r2SCAN predicts that Zn7Hg2S3Te6 in Cm has a volume of the unit cell of 966.4 Å³, a number of atoms in the cell of 36 and a volume per atom of 26.84 Å³. MACE-MPA-0 (machine-learned potential) predicts that AuCrSe2 in P-3m1 has a volume of the unit cell of 81.51 Å³ and a number of formula units Z of 1. GFN1-xTB (tight binding) gives Pb5MgSe3Te3 in P3m1 a volume of the unit cell (12 atoms) of 324.1 Å³ and a volume per atom of 27.01 Å³. vdW-DF2 predicts that cubic Si3N4 has a volume of the unit cell of 489.4 Å³ and a number of formula units Z of 8.